We ran r2SCAN + spin-orbit coupling on V₆Cr₅Ga (Immm) and found that its E_MAE is 0.00 meV per magnetic atom.